Simulation summary

Mg2La2Li2Si3Ge (space group C2); DFT-PBEsol; N(E) within ~0.2 eV of E_F: 0.497 states/eV per atom; VRH shear modulus G: 39.12 GPa; polycrystalline Young's modulus (Hill): 97.11 GPa; polycrystalline Poisson's ratio ν (Hill average): 0.241; v_L (polycrystal): 5.312 km s⁻¹; polycrystalline transverse sound velocity: 3.103 km s⁻¹
SrZn3 (space group Pmmn, #59); DFT-PBEsol; N(E) within ~0.2 eV of E_F: 0.498 states/eV per atom; VRH shear modulus G: 24.50 GPa; polycrystalline Young's modulus (Hill): 62.45 GPa; polycrystalline Poisson's ratio ν (Hill average): 0.274; v_L (polycrystal): 3.785 km s⁻¹; polycrystalline transverse sound velocity: 2.111 km s⁻¹
Cr3Fe (space group R-3m, #166), (0001) facet, 6.4 Å thick film; DFT-r2SCAN (remark: doubtful); N(E) within ~0.2 eV of E_F: 0.778 states/eV per atom; spin polarisation near the Fermi level: 3.71 %; highest spin magnetic moment among all atomic sites: 3.469 Bohr magnetons
Hf2AlC (space group R3m); WC; N(E) within ~0.2 eV of E_F: 0.298 states/eV per atom; average Fermi velocity: 5.274 10⁵ m/s
TiPtS2Se2 (space group P-3m1), at 6 GPa; r²SCAN+D3(BJ)+SOC; N(E) within ~0.2 eV of E_F: 0.206 states/eV per atom
ZnLaPtAu (space group R3m); DFT (LDA); N(E) within ~0.2 eV of E_F: 0.454 states/eV per atom; average Fermi velocity: 6.132 10⁵ m/s
MgPt5Ag2 (space group I4/mmm), (100) surface, 7.9 Å film; r²SCAN+SOC; N(E) within ~0.2 eV of E_F: 0.776 states/eV per atom
PdPt2Si4 (space group R-3m, #166), (0001) biaxial strain, ε = -2.4%; DFT-r2SCAN; N(E) within ~0.2 eV of E_F: 0.317 states/eV per atom; strain energy: 18.81 meV/atom; average in-plane stress (σ_xx + σ_yy)/2 (tensile > 0): -7.955 GPa
Hf4N (space group Cmmm); DFT-r2SCAN; N(E) within ~0.2 eV of E_F: 0.386 states/eV per atom
Ti3Cu (space group P4/mmm, #123); DFT (LDA); N(E) within ~0.2 eV of E_F: 0.916 states/eV per atom; average Fermi velocity: 2.213 10⁵ m/s
SrNiRuGe2 (space group I-4m2, #119), (100) biaxial strain, ε = -1.6%; SCAN; N(E) within ~0.2 eV of E_F: 0.328 states/eV per atom
SrAuIn2Ge (space group I4mm, #107); DFT-r2SCAN; N(E) within ~0.2 eV of E_F: 0.234 states/eV per atom
V2Ta2Mo3 (space group C2/m, #12); DFT-PBEsol; N(E) within ~0.2 eV of E_F: 0.773 states/eV per atom
Hf2V2SiGe (space group I4mm, #107); DFT-r2SCAN; N(E) within ~0.2 eV of E_F: 0.464 states/eV per atom
Ba2MgIn3 (space group Cm, #8); r²SCAN+SOC; N(E) within ~0.2 eV of E_F: 0.482 states/eV per atom
Sc2SiS (space group R-3m); DFT-r2SCAN; N(E) within ~0.2 eV of E_F: 0.256 states/eV per atom; average Fermi velocity: 4.929 10⁵ m/s
TaTi2S2Se4 (space group Cm, #8), (001) biaxial strain, ε = -1.5%; r²SCAN+rVV10+SOC; N(E) within ~0.2 eV of E_F: 0.396 states/eV per atom
fcc iron, under uniaxial strain of -1% in the [110] direction; DFT (LDA); N(E) within ~0.2 eV of E_F: 1.261 states/eV per atom; average Fermi velocity: 3.257 10⁵ m/s; spin polarisation near the Fermi level: -13.06 %; highest spin magnetic moment among all atomic sites: 2.326 Bohr magnetons [observed: unstrained Fe (γ (fcc), Fm-3m): ordered moment 0.7 μB (for Fe, approximate, metastable γ-Fe at low temperature)]
TaAu2 (space group P6_3/mmc, #194), at the lattice parameters of TaRh2; DFT-r2SCAN; N(E) within ~0.2 eV of E_F: 0.525 states/eV per atom
CrFePt6 (space group P4/mmm, #123), (110) biaxial strain, ε = +1.6%; vdW-DF-cx; N(E) within ~0.2 eV of E_F: 1.241 states/eV per atom; spin polarisation near the Fermi level: 33.08 %; highest spin magnetic moment among all atomic sites: 3.287 Bohr magnetons
beta′-TaRu, (100) biaxial strain, ε = +1%; TPSS; N(E) within ~0.2 eV of E_F: 1.010 states/eV per atom; average Fermi velocity: 4.848 10⁵ m/s; strain energy: 3.503 meV/atom; average in-plane stress (σ_xx + σ_yy)/2 (tensile > 0): 3.816 GPa
Ag6AlSn3 (space group Cm); DFT (LDA) (remark: doubtful); N(E) within ~0.2 eV of E_F: 0.294 states/eV per atom
Rh4CoGa5 (space group P4/mmm, #123), (110) facet, 8.4 Å thick film; DFT-PBEsol; N(E) within ~0.2 eV of E_F: 0.514 states/eV per atom; spin polarisation near the Fermi level: -10.89 %; highest spin magnetic moment among all atomic sites: 0.197 Bohr magnetons
NiPtAl2 (space group P4/mmm), on the lattice of RuPtAl2; optB88-vdW; N(E) within ~0.2 eV of E_F: 0.400 states/eV per atom; average Fermi velocity: 7.170 10⁵ m/s; highest spin magnetic moment among all atomic sites: 0.000 Bohr magnetons
Pt2Co3Rh (space group Pmm2, #25); DFT-r2SCAN (remark: doubtful: two programs disagree under PBEsol); N(E) within ~0.2 eV of E_F: 0.791 states/eV per atom; spin polarisation near the Fermi level: -58.17 %
WMnCrAl (space group F-43m); SCAN; N(E) within ~0.2 eV of E_F: 0.676 states/eV per atom; average Fermi velocity: 2.280 10⁵ m/s; spin polarisation near the Fermi level: -97.94 %; highest spin magnetic moment among all atomic sites: 1.510 Bohr magnetons
Zr6IrPd (space group I4/mmm, #139), at the lattice parameters of Ti6IrPd; rVV10; N(E) within ~0.2 eV of E_F: 0.739 states/eV per atom
Sc2TiZn3 (space group P4/mmm, #123), (110) facet, 9.1 Å thick film; vdW-DF-cx; N(E) within ~0.2 eV of E_F: 1.292 states/eV per atom
2H-niobium diselenide, +4.5% equibiaxial strain in (0001), other strain components zero; HISS; N(E) within ~0.2 eV of E_F: 0.890 states/eV per atom
TiCrP (space group P-62m, #189), (0001) biaxial strain, ε = +1.6%; DFT-r2SCAN; N(E) within ~0.2 eV of E_F: 0.495 states/eV per atom; strain energy: 8.481 meV/atom; average in-plane stress (σ_xx + σ_yy)/2 (tensile > 0): 6.685 GPa
ZrGe (zirconium monogermanide) (space group P6_3/mmc, #194), initialized in the wurtzite phase; DFT-PBEsol; N(E) within ~0.2 eV of E_F: 0.186 states/eV per atom; total energy with respect to the Pnma structure: 555.6 meV/atom
TiZn2 (space group P-62m, #189); DFT-PBEsol (remark: doubtful: the average over energy may be far from the value at the Fermi level itself, and can even change the other way); N(E) within ~0.2 eV of E_F: 0.632 states/eV per atom